Calculated properties

Task: estimate the r2SCAN+rVV10 result for AgAl4Se7 [Pmn21].
Answer: electric field gradient V$_{zz}$ at Ag 13.6 ×10²¹ V/m² and asymmetry parameter of the electric field gradient at Ag 0.34

Task: estimate the r2SCAN+rVV10 result for Ba$_2$Y$_3$S$_6$ [C2/m, #12].
Answer: electric field gradient V$_{zz}$ at Ba -9.94 ×10²¹ V/m², asymmetry parameter of the electric field gradient at Ba 0.01, abs(C$_Q$) for Ba 56.7 MHz and highest NQR transition frequency for Ba 28.3 MHz

Task: estimate the r2SCAN+rVV10 result for La$_4$CSb$_2$ [I4/mmm, #139].
Answer: electric field gradient V$_{zz}$ at C 0.72 ×10²¹ V/m², asymmetry parameter of the electric field gradient at C 0.00, electric field gradient V$_{zz}$ at Sb -8.82 ×10²¹ V/m², asymmetry parameter of the electric field gradient at Sb 0.00, abs(C$_Q$) for Sb 116 MHz and highest NQR transition frequency for Sb 34.8 MHz

Task: estimate the r2SCAN+rVV10 result for Tl$_3$La$_3$ZrS$_8$ [R-3m, #166].
Answer: electric field gradient V$_{zz}$ at Zr 0.66 ×10²¹ V/m², asymmetry parameter of the electric field gradient at Zr 0.00, abs(C$_Q$) for Zr 2.82 MHz and highest NQR transition frequency for Zr 0.846 MHz

Q: What does r2SCAN give for Hf$_6$CuIn$_2$ [P-62m, #189]?
A: The electric field gradient V$_{zz}$ at Cu is 5.06 ×10²¹ V/m², the asymmetry parameter of the electric field gradient at Cu is 0.00, the abs(C$_Q$) for Cu is 26.9 MHz, the highest NQR transition frequency for Cu is 13.4 MHz, the electric field gradient V$_{zz}$ at In is 17.2 ×10²¹ V/m² and the asymmetry parameter of the electric field gradient at In is 0.00.

Task: estimate the r2SCAN result for Ca$_4$Ir$_7$As$_6$ [Im-3m, #229].
Answer: electric field gradient V$_{zz}$ at Ca 5.85 ×10²¹ V/m², asymmetry parameter of the electric field gradient at Ca 0.00, abs(C$_Q$) for Ca 5.77 MHz, highest NQR transition frequency for Ca 1.24 MHz, electric field gradient V$_{zz}$ at As 3.08 ×10²¹ V/m² and asymmetry parameter of the electric field gradient at As 0.00

Task: estimate the r2SCAN+rVV10 result for C$_{18}$H$_{32}$CdN$_6$O$_6$S$_2$ [P-1, #2].
Answer: electric field gradient V$_{zz}$ at Cd 8.32 ×10²¹ V/m², asymmetry parameter of the electric field gradient at Cd 0.91, electric field gradient V$_{zz}$ at S 0.34 ×10²¹ V/m², asymmetry parameter of the electric field gradient at S 0.46, abs(C$_Q$) for S 0.579 MHz and highest NQR transition frequency for S 0.299 MHz

Task: estimate the r2SCAN+rVV10 result for InSn(BF$_4$)F$_2$ [C2, #5].
Answer: electric field gradient V$_{zz}$ at In 13.9 ×10²¹ V/m², asymmetry parameter of the electric field gradient at In 0.99, abs(C$_Q$) for In 260 MHz, highest NQR transition frequency for In 39.7 MHz, electric field gradient V$_{zz}$ at Sn -29.7 ×10²¹ V/m² and asymmetry parameter of the electric field gradient at Sn 0.60

Task: estimate the r2SCAN result for Ir$_3$Bi$_2$S$_2$ [C2/m, #12].
Answer: electric field gradient V$_{zz}$ at S 3.94 ×10²¹ V/m², asymmetry parameter of the electric field gradient at S 0.96, abs(C$_Q$) for S 6.60 MHz and highest NQR transition frequency for S 3.78 MHz

Task: estimate the r2SCAN result for Li$_2$HfPd$_2$ [I4/mmm, #139].
Answer: electric field gradient V$_{zz}$ at Li -0.01 ×10²¹ V/m², electric field gradient V$_{zz}$ at Hf 10.2 ×10²¹ V/m², asymmetry parameter of the electric field gradient at Hf 0.00, abs(C$_Q$) for Hf 832 MHz, highest NQR transition frequency for Hf 178 MHz and electric field gradient V$_{zz}$ at Pd -6.08 ×10²¹ V/m²

Task: estimate the r2SCAN result for rhombohedral BaCN$_2$.
Answer: electric field gradient V$_{zz}$ at Ba 16.6 ×10²¹ V/m², asymmetry parameter of the electric field gradient at Ba 0.60, abs(C$_Q$) for Ba 94.7 MHz, highest NQR transition frequency for Ba 50.1 MHz, electric field gradient V$_{zz}$ at C -3.92 ×10²¹ V/m² and asymmetry parameter of the electric field gradient at C 0.08

Task: estimate the r2SCAN result for Ba$_2$Pt$_6$GeAs [R-3m, #166].
Answer: electric field gradient V$_{zz}$ at Ba -7.23 ×10²¹ V/m², asymmetry parameter of the electric field gradient at Ba 0.00, abs(C$_Q$) for Ba 41.2 MHz, highest NQR transition frequency for Ba 20.6 MHz, electric field gradient V$_{zz}$ at Ge -9.83 ×10²¹ V/m² and asymmetry parameter of the electric field gradient at Ge 0.00

Task: estimate the r2SCAN+U result for Pb$_2$PtPuO$_6$ [C2/m, #12].
Answer: electric field gradient V$_{zz}$ at Pb -16.1 ×10²¹ V/m² and asymmetry parameter of the electric field gradient at Pb 0.29

Task: estimate the r2SCAN result for Cu$_4$SBr$_3$ [Pmn2$_1$, #31].
Answer: electric field gradient V$_{zz}$ at S -0.73 ×10²¹ V/m², asymmetry parameter of the electric field gradient at S 0.01, abs(C$_Q$) for S 1.23 MHz and highest NQR transition frequency for S 0.615 MHz

Q: What does r2SCAN+U give for Ba$_2$NpTaO$_6$ [C2/m, #12]?
A: The electric field gradient V$_{zz}$ at Ba is -4.93 ×10²¹ V/m², the asymmetry parameter of the electric field gradient at Ba is 0.84, the abs(C$_Q$) for Ba is 28.1 MHz, the highest NQR transition frequency for Ba is 15.6 MHz, the electric field gradient V$_{zz}$ at Ta is -2.28 ×10²¹ V/m² and the asymmetry parameter of the electric field gradient at Ta is 0.62.

Task: estimate the r2SCAN+rVV10 result for Gd2H2I3Br [P3m1].
Answer: electric field gradient V$_{zz}$ at Br 2.02 ×10²¹ V/m², asymmetry parameter of the electric field gradient at Br 0.01, abs(C$_Q$) for Br 15.1 MHz and highest NQR transition frequency for Br 7.55 MHz

Q: What does r2SCAN+rVV10 give for Rb$_2$Sc$_2$Bi$_2$S [I4/mmm, #139]?
A: The electric field gradient V$_{zz}$ at S is -0.94 ×10²¹ V/m², the asymmetry parameter of the electric field gradient at S is 0.00, the abs(C$_Q$) for S is 1.58 MHz and the highest NQR transition frequency for S is 0.792 MHz.

Q: What does r2SCAN give for ZrMnPd$_6$ [P4/mmm, #123]?
A: The electric field gradient V$_{zz}$ at Zr is -0.67 ×10²¹ V/m², the asymmetry parameter of the electric field gradient at Zr is 0.00, the abs(C$_Q$) for Zr is 2.87 MHz, the highest NQR transition frequency for Zr is 0.862 MHz, the electric field gradient V$_{zz}$ at Mn is 0.28 ×10²¹ V/m² and the asymmetry parameter of the electric field gradient at Mn is 0.00.

Q: What does r2SCAN give for In$_7$Sb [Fm-3m, #225]?
A: The electric field gradient V$_{zz}$ at Sb is 0.00 ×10²¹ V/m².

Task: estimate the r2SCAN result for RbCuTiSe$_2$S [Cmcm, #63].
Answer: electric field gradient V$_{zz}$ at Rb 5.05 ×10²¹ V/m², asymmetry parameter of the electric field gradient at Rb 0.40, abs(C$_Q$) for Rb 16.3 MHz, highest NQR transition frequency for Rb 8.36 MHz, electric field gradient V$_{zz}$ at Cu -1.96 ×10²¹ V/m² and asymmetry parameter of the electric field gradient at Cu 0.68

Q: What does r2SCAN give for CaPd4AuSn2 [R-3m]?
A: The electric field gradient V$_{zz}$ at Ca is -0.64 ×10²¹ V/m², the asymmetry parameter of the electric field gradient at Ca is 0.00, the abs(C$_Q$) for Ca is 0.627 MHz, the highest NQR transition frequency for Ca is 0.134 MHz, the electric field gradient V$_{zz}$ at Sn is 6.59 ×10²¹ V/m² and the asymmetry parameter of the electric field gradient at Sn is 0.00.

Q: What does r2SCAN+rVV10 give for Mo$_2$TeSe$_3$ [Pm, #6]?
A: The electric field gradient V$_{zz}$ at Te is 44.8 ×10²¹ V/m² and the asymmetry parameter of the electric field gradient at Te is 0.52.

Q: What does r2SCAN give for UCu$_2$Ge$_2$ [I4/mmm, #139]?
A: The electric field gradient V$_{zz}$ at Cu is -1.37 ×10²¹ V/m², the asymmetry parameter of the electric field gradient at Cu is 0.44, the abs(C$_Q$) for Cu is 7.28 MHz, the highest NQR transition frequency for Cu is 3.76 MHz, the electric field gradient V$_{zz}$ at Ge is 8.80 ×10²¹ V/m² and the asymmetry parameter of the electric field gradient at Ge is 0.10.

Q: What does r2SCAN give for DyNi2B2 [C2/c]?
A: The electric field gradient V$_{zz}$ at Ni is -2.49 ×10²¹ V/m², the asymmetry parameter of the electric field gradient at Ni is 0.81, the abs(C$_Q$) for Ni is 9.76 MHz, the highest NQR transition frequency for Ni is 5.39 MHz, the electric field gradient V$_{zz}$ at B is 0.83 ×10²¹ V/m² and the asymmetry parameter of the electric field gradient at B is 0.58.

Q: What does r2SCAN+rVV10 give for CeBiNSe2 [P4/nmm]?
A: The electric field gradient V$_{zz}$ at Bi is -40.0 ×10²¹ V/m², the asymmetry parameter of the electric field gradient at Bi is 0.00, the abs(C$_Q$) for Bi is 408 MHz, the highest NQR transition frequency for Bi is 68.1 MHz, the electric field gradient V$_{zz}$ at N is 0.64 ×10²¹ V/m² and the asymmetry parameter of the electric field gradient at N is 0.00.

Task: estimate the r2SCAN+U result for V$_2$O$_3$ [C2/c, #15].
Answer: electric field gradient V$_{zz}$ at V -6.27 ×10²¹ V/m², asymmetry parameter of the electric field gradient at V 0.55, abs(C$_Q$) for V 7.89 MHz and highest NQR transition frequency for V 1.64 MHz

Task: estimate the r2SCAN+rVV10 result for C$_{10}$H$_{20}$CaN$_2$O$_8$S$_2$ [P-1, #2].
Answer: electric field gradient V$_{zz}$ at Ca 1.60 ×10²¹ V/m², asymmetry parameter of the electric field gradient at Ca 0.80, abs(C$_Q$) for Ca 1.57 MHz, highest NQR transition frequency for Ca 0.314 MHz, electric field gradient V$_{zz}$ at N -6.69 ×10²¹ V/m² and asymmetry parameter of the electric field gradient at N 0.32

Task: estimate the r2SCAN result for Sc$_2$Ag$_2$C [R-3m, #166].
Answer: electric field gradient V$_{zz}$ at Sc -0.10 ×10²¹ V/m², asymmetry parameter of the electric field gradient at Sc 0.00, abs(C$_Q$) for Sc 0.525 MHz, highest NQR transition frequency for Sc 0.112 MHz, electric field gradient V$_{zz}$ at Ag 2.94 ×10²¹ V/m² and asymmetry parameter of the electric field gradient at Ag 0.00

Q: What does r2SCAN give for Cu5AlSi [Cmcm]?
A: The electric field gradient V$_{zz}$ at Al is 1.99 ×10²¹ V/m², the asymmetry parameter of the electric field gradient at Al is 0.99, the abs(C$_Q$) for Al is 7.07 MHz, the highest NQR transition frequency for Al is 1.87 MHz, the electric field gradient V$_{zz}$ at Si is -2.78 ×10²¹ V/m² and the asymmetry parameter of the electric field gradient at Si is 0.96.

Task: estimate the r2SCAN+rVV10 result for C5H12AlN [P21/c].
Answer: electric field gradient V$_{zz}$ at N -6.87 ×10²¹ V/m², asymmetry parameter of the electric field gradient at N 0.80, abs(C$_Q$) for N 3.40 MHz, highest NQR transition frequency for N 3.22 MHz, electric field gradient V$_{zz}$ at Al -3.78 ×10²¹ V/m² and asymmetry parameter of the electric field gradient at Al 0.88

Q: What does r2SCAN give for Y$_2$InSbO$_7$ [Imma, #74]?
A: The electric field gradient V$_{zz}$ at In is 12.0 ×10²¹ V/m², the asymmetry parameter of the electric field gradient at In is 0.59, the abs(C$_Q$) for In is 224 MHz, the highest NQR transition frequency for In is 36.2 MHz, the electric field gradient V$_{zz}$ at Sb is 11.5 ×10²¹ V/m² and the asymmetry parameter of the electric field gradient at Sb is 0.39.

Q: What does r2SCAN give for Sc$_2$HfZn$_8$ [C2/m, #12]?
A: The electric field gradient V$_{zz}$ at Sc is 1.35 ×10²¹ V/m², the asymmetry parameter of the electric field gradient at Sc is 0.79, the abs(C$_Q$) for Sc is 7.18 MHz, the highest NQR transition frequency for Sc is 1.43 MHz, the electric field gradient V$_{zz}$ at Hf is 17.5 ×10²¹ V/m² and the asymmetry parameter of the electric field gradient at Hf is 0.52.